Simulation summary

r2SCAN+rVV10 with HSE06 band edges predicts that a Se vacancy in trigonal Ge<sub>3</sub>TeSe<sub>2</sub> in P3m1, #156 (1c site (2/3, 1/3, 0.12), most favorable growth conditions for the defect) (remark: further charges may be stable) has an E<sub>form</sub> (E<sub>F</sub> at midgap) of 2.17 eV.

r2SCAN with HSE06 band edges gives F at the S position in monoclinic Al<sub>2</sub>Cu<sub>2</sub>SeS<sub>3</sub> in C2, #5 (4c position, (x, y, z) = (0.25, 0.27, 0.74), growth chemical potentials minimizing the defect's E<sub>form</sub>) an E<sub>form</sub> (E<sub>F</sub> at midgap) of 2.06 eV.

r2SCAN with HSE06 band edges predicts that N at the S position in triclinic SnZnCu<sub>2</sub>Se<sub>3</sub>S in P1, #1 (at the allowed chemical potentials that minimize its formation energy) has an E<sub>form</sub> (E<sub>F</sub> at midgap) of 2.56 eV.

r2SCAN with HSE06 band edges predicts that interstitial O in monoclinic Al<sub>2</sub>Ge<sub>2</sub>O<sub>7</sub> in C2/c, #15 (at the allowed chemical potentials that minimize its formation energy) has an E<sub>form</sub> (E<sub>F</sub> at midgap) of 3.26 eV.

r2SCAN with HSE06 band edges gives Mg on Y's site in YWN3 in P21/m (in equilibrium with the phases into which the crystal would decompose) an E<sub>form</sub> (E<sub>F</sub> at midgap) of 3.04 eV.

r2SCAN with HSE06 band edges gives interstitial O in orthorhombic LiCl·H<sub>2</sub>O in Cmcm, #63 (at the allowed chemical potentials that minimize its formation energy) an E<sub>form</sub> (E<sub>F</sub> at midgap) of 1.71 eV.

r2SCAN with HSE06 band edges predicts that interstitial Ta in tetragonal Ta<sub>3</sub>Ba<sub>2</sub>CsO<sub>10</sub> in P4/mmm, #123 (at the allowed chemical potentials that minimize its formation energy) (remark: further charges may be stable) has an E<sub>form</sub> (E<sub>F</sub> at midgap) of -6.55 eV.

r2SCAN with HSE06 band edges gives Li at the Cd position in monoclinic CdCu<sub>2</sub>SiSe<sub>2</sub>S<sub>2</sub> in C2, #5 (at the allowed chemical potentials that minimize its formation energy) an E<sub>form</sub> (E<sub>F</sub> at midgap) of -0.06 eV.

r2SCAN with HSE06 band edges gives F at the O position in monoclinic BiSrO<sub>3</sub> in C2/c, #15 (8f site at (0.08, 0.23, 0.06), in equilibrium with the host's decomposition products) (remark: further charges may be stable) an E<sub>form</sub> (E<sub>F</sub> at midgap) of 0.83 eV.

r2SCAN with HSE06 band edges predicts that Al at the Mg position in low clinoenstatite MgSiO<sub>3</sub> (Wyckoff 4e, fractional coordinates (0.25, 0.65, 0.47), defect formation energy minimized over allowed chemical potentials) has an E<sub>form</sub> (E<sub>F</sub> at midgap) of -0.49 eV.

r2SCAN+rVV10 with HSE06 band edges gives Th vacancy in TlCuThSe3 in Cmcm (in the growth that favours it most) (remark: further charges may be stable) an E<sub>form</sub> (E<sub>F</sub> at midgap) of 0.87 eV.

r2SCAN+rVV10 with HSE06 band edges gives C on As's site in CuAu-ordered Ga2SbAs in P-4m2 (in the growth that favours it most) an E<sub>form</sub> (E<sub>F</sub> at midgap) of 1.86 eV.